Simulation summary

formula & symmetry & theory & remark & result & measured \\
\hline
Cu$_3$O$_6$P & Cmc2$_1$, No. 36 & DFT-r2SCAN & - & energy above hull 72 meV/atom; cohesive energy 4.46 eV/atom; density 4.58 g/cm³ & - \\
CuCoAlO4 & P41 & r²SCAN+U & - & energy above hull 31 meV/atom; density 5.40 g/cm³ & - \\
Sr2AgSbO6 & P21/c & DFT-r2SCAN & - & energy above hull 46 meV/atom; cohesive energy 4.54 eV/atom; density 5.88 g/cm³; formation energy with spin-orbit coupling -1.934 eV/atom & - \\
CuFeSe2 & P-42m & DFT-r2SCAN & - & energy above hull 25 meV/atom; cohesive energy 3.77 eV/atom; density 5.53 g/cm³ & CuFeSe2 (eskebornite, Pm-3m): density = 5.35 g/cm³ (directly measured) \\
K$_2$FeF$_5$·H$_2$O & C2/c, No. 15 & r²SCAN+U & - & energy above hull 2 meV/atom; density 2.75 g/cm³ & - \\
Cl$_3$FeRb & C2/c, No. 15 & r²SCAN+U & - & energy above hull 0.0 meV/atom; density 3.13 g/cm³ & - \\
ClCr$_2$FO$_2$ & Pmm2, No. 25 & r²SCAN+U+rVV10 & - & energy above hull 51 meV/atom; density 3.96 g/cm³ & - \\
Br$_4$Cl$_2$K$_2$V & C2/m, No. 12 & r²SCAN+U+rVV10 & - & energy above hull 7 meV/atom; density 3.44 g/cm³ & - \\
scheelite-type BiF$_4$Li & - & DFT-r2SCAN & - & energy above hull 0.0 meV/atom; cohesive energy 4.03 eV/atom; density 6.22 g/cm³; formation energy with spin-orbit coupling -2.695 eV/atom & - \\
Rb3Tm2Cu4Br13 & Pn-3 & r²SCAN+rVV10 & 4f levels left out & energy above hull 10 meV/atom; density 4.85 g/cm³ & - \\
Tl3Nd2DyS6 & C2/m & r²SCAN+rVV10 & 4f levels left out & energy above hull 3 meV/atom; density 6.45 g/cm³; formation energy with spin-orbit coupling -1.662 eV/atom & - \\
Cs$_4$CuNaO$_2$Se & P4/mmm, No. 123 & r²SCAN+rVV10 & - & energy above hull 66 meV/atom; cohesive energy 3.06 eV/atom; density 4.19 g/cm³ & - \\